Computed values

MgCoSn in Pnma by r²SCAN → magnitude of the Co quadrupole coupling constant 23.5 MHz, highest Co NQR frequency 4.98 MHz, Sn-site V$_{zz}$ 20.1 ×10²¹ V/m², EFG asymmetry parameter η at the Sn site 0.59
CoNiB$_2$ in Amm2 by r²SCAN → magnitude of the Ni quadrupole coupling constant 10.3 MHz, highest Ni NQR frequency 5.15 MHz
AuIn$_2$S$_3$Cl in R$\bar{3}$m by r²SCAN → magnitude of the Cl quadrupole coupling constant 2.58 MHz, highest Cl NQR frequency 1.29 MHz
CuMnGaSe$_3$ in Cm by r²SCAN → magnitude of the Mn quadrupole coupling constant 10.7 MHz, highest Mn NQR frequency 3.10 MHz, Ga-site V$_{zz}$ -3.86 ×10²¹ V/m², EFG asymmetry parameter η at the Ga site 0.38, magnitude of the Ga quadrupole coupling constant 15.9 MHz, highest Ga NQR frequency 8.16 MHz
RbIn$_2$TaCl$_8$ in P2/m by r²SCAN+rVV10 → magnitude of the In quadrupole coupling constant 170 MHz, highest In NQR frequency 26.5 MHz, Ta-site V$_{zz}$ -14.8 ×10²¹ V/m², EFG asymmetry parameter η at the Ta site 0.13, magnitude of the Ta quadrupole coupling constant 1131 MHz, highest Ta NQR frequency 242 MHz
Mn7GaN2 in P4/mmm by r²SCAN → magnitude of the N quadrupole coupling constant 0.253 MHz, highest N NQR frequency 0.190 MHz
TaNb$_2$Fe$_5$B$_2$ in P4/mbm by r²SCAN → magnitude of the Nb quadrupole coupling constant 13.9 MHz, highest Nb NQR frequency 2.31 MHz, B-site V$_{zz}$ -0.28 ×10²¹ V/m², EFG asymmetry parameter η at the B site 0.24, magnitude of the B quadrupole coupling constant 0.276 MHz, highest B NQR frequency 0.139 MHz
Mn$_3$Pd$_4$Ga in I4/mmm by r²SCAN → magnitude of the Ga quadrupole coupling constant 4.79 MHz, highest Ga NQR frequency 2.39 MHz
ScHfPd$_2$Al$_4$ in Amm2 by r²SCAN → magnitude of the Hf quadrupole coupling constant 1051 MHz, highest Hf NQR frequency 215 MHz
RbBiBr$_4$ in C2/c by r²SCAN+rVV10 → magnitude of the Bi quadrupole coupling constant 38.7 MHz, highest Bi NQR frequency 6.45 MHz
KZnBi in P6$_3$/mmc by r²SCAN+rVV10 → magnitude of the Zn quadrupole coupling constant 28.3 MHz, highest Zn NQR frequency 8.48 MHz, Bi-site V$_{zz}$ -35.2 ×10²¹ V/m², EFG asymmetry parameter η at the Bi site 0.00, magnitude of the Bi quadrupole coupling constant 359 MHz, highest Bi NQR frequency 59.9 MHz
Sc3Pd2PtGa3 in P-62m by r²SCAN → magnitude of the Pd quadrupole coupling constant 276 MHz, highest Pd NQR frequency 82.8 MHz, Ga-site V$_{zz}$ 4.70 ×10²¹ V/m², EFG asymmetry parameter η at the Ga site 0.55, magnitude of the Ga quadrupole coupling constant 19.4 MHz, highest Ga NQR frequency 10.2 MHz
ThZn$_3$Ga in I4mm by r²SCAN → magnitude of the Ga quadrupole coupling constant 9.14 MHz, highest Ga NQR frequency 4.57 MHz
Hf$_2$ZrTaFe$_8$ in P3m1 by r²SCAN → magnitude of the Ta quadrupole coupling constant 134 MHz, highest Ta NQR frequency 28.7 MHz
BaSrHfNbO6 in F-43m by r²SCAN → magnitude of the O quadrupole coupling constant 0.509 MHz, highest O NQR frequency 0.151 MHz
NaFeIO$_6$ in P312 by r²SCAN → magnitude of the O quadrupole coupling constant 7.94 MHz, highest O NQR frequency 2.30 MHz